DFT results

## monoclinic HfO2 (space group P21/c), Sn on Hf's site next to interstitial H
HSE06 hybrid DFT results
metastable trap level Et − Ev (1+/0): 4.44 eV
metastable trap depth Ec − Et (1+/0): 1.25 eV
metastable trap level Et − Ev (0/1−): 3.63 eV
metastable trap depth Ec − Et (0/1−): 2.06 eV
metastable trap level Et − Ev (1−/2−): 4.98 eV
metastable trap depth Ec − Et (1−/2−): 0.71 eV